Calculated properties

Calculations on TiWO5 (space group I4/m) with r2SCAN+rVV10 yield a cell volume of 1445 Å³ and a number of atoms in the cell of 112. With r2SCAN+rVV10, we obtain for La5As4Te (space group C2/m) a cell volume (Z = 2) of 604.2 Å³. Calculations on γ-AlTi (space group P4/mmm) with r2SCAN meta-GGA yield a cell volume (2 atoms) of 32.09 Å³. With optB88-vdW, we obtain for monoclinic Sn3HfS8 (space group Cm) a cell volume (24 atoms) of 564.2 Å³.